HfAu2CuZn2 (space group C2/m) was studied in r2SCAN+SOC, where its cell volume (Z = 2) equals 193.1 Å³ and its volume per atom equals 16.09 Å³.

Within r2SCAN meta-GGA, CeMgAg (space group P-62m) is found to have a unit cell volume (Z = 3) of 230.3 Å³.

Within r2SCAN+rVV10, phosphonium bromide (PH4Br) (space group P4/nmm) is found to have a cell volume of 152.6 Å³ and a number of atoms in the cell of 12.

TiCu2 (space group P4/nmm) was studied in PET-MAD-S 1.6 (machine-learned potential), where its volume of the conventional unit cell equals 79.88 Å³ and its number of formula units Z equals 2.

WSeTe (space group R3m) was studied in PBE+D3(BJ), where its unit cell volume (hexagonal axes) equals 197.6 Å³, its number of formula units Z equals 3 and its volume per atom equals 21.95 Å³.

K3Nb6SBr17 (space group C2/c) was studied in r2SCAN+rVV10, where its unit-cell volume equals 2966 Å³ and its number of atoms in the cell equals 108.

Within rMS-RPBEl, RhNi3Al4 (space group Im-3m) is found to have a cell volume of 198.3 Å³, a number of atoms in the cell of 16 and a volume per atom of 12.39 Å³.

Within GFN1-xTB (tight binding), B8N7P (space group Cm) is found to have a cell volume (32 atoms) of 211.0 Å³.